DFT results

Formula, Space group, Method, Result
monoclinic In3AlP2As2, C2, LDA, unit cell volume 398.8 Å³; number of atoms in the cell 16; volume per atom 24.92 Å³
tetragonal Na5CuN2, I4/mmm, LDA, unit cell volume 347.5 Å³; number of formula units Z 2; volume per atom 21.72 Å³
monoclinic In5Al3N8, Cm, PBEsol, unit cell volume 429.0 Å³; number of formula units Z 2
orthorhombic KBa2BiO5, Immm, PBEsol, volume of the conventional unit cell (18 atoms) 333.8 Å³
tetragonal Si3Ge2Sn, I-4m2, HSE06, unit cell volume (Z = 2) 276.8 Å³
orthorhombic Y2IrSi, Amm2, r2SCAN, conventional cell volume (Z = 2) 175.9 Å³
tetragonal NbNi2Cu, I4/mmm, PBEsol, volume of the unit cell (Z = 2) 98.04 Å³
hexagonal Tc2OsC, P-6m2, r2SCAN, unit cell volume 47.84 Å³; number of atoms in the cell 4; volume per atom 11.96 Å³
monoclinic Mg5ZnO6, C2/m, MACE-MPA-0+D3(BJ) (machine-learned potential), cell volume V (Z = 2) 226.2 Å³
tetragonal Nb3Mo4Cu, I4/mmm, r2SCAN, unit cell volume 257.4 Å³; number of atoms in the cell 16
tetragonal BaCa2Ag, P4/mmm, r2SCAN, volume of the unit cell (Z = 1) 151.4 Å³
GdCoSi, P4/nmm, r2SCAN, cell volume 105.2 Å³; number of atoms in the cell 6
orthorhombic TaNb3Se16I2, I222, PBEsol, unit cell volume 1135 Å³; number of formula units Z 2; volume per atom 25.80 Å³
trigonal Nb2Si3C5, P3m1, HSE06, unit cell volume 118.2 Å³; number of formula units Z 1
monoclinic InGaAlSb3, Cm, r2SCAN, unit cell volume (Z = 2) 372.3 Å³; volume per atom 31.03 Å³
AgMgGaTe3, C2221, HSE06, conventional cell volume (Z = 4) 763.0 Å³; volume per atom 31.79 Å³
Ca4LaTe5, I4/mmm, r²SCAN+rVV10, unit cell volume 647.0 Å³; number of formula units Z 2
rock-salt TiC, Fm-3m, PBEsol, volume of the unit cell 79.21 Å³; number of formula units Z 4; volume per atom 9.901 Å³
tetragonal lithium thiogallate (LiGaS2), I-42d, PET-MAD-S 1.6+D3(BJ) (machine-learned potential), volume of the unit cell 313.4 Å³; number of formula units Z 4
monoclinic CdHg2In3Sb3S3, Cm, PBEsol, volume of the conventional unit cell 721.7 Å³; number of formula units Z 2
CaMgTi2O6, Pmn21, BEEF-vdW, volume of the unit cell 218.1 Å³; number of formula units Z 2
orthorhombic CdZn3SeS2Te, Pmm2, PBE, unit cell volume 197.4 Å³; number of formula units Z 1
B2 ScZn, Pm-3m, LDA+SOC, unit cell volume 34.66 Å³; number of atoms in the cell 2
rhombohedral ScAlCO, R-3m, r2SCAN, cell volume (hexagonal axes) 283.0 Å³; number of atoms in the cell 24; volume per atom 11.79 Å³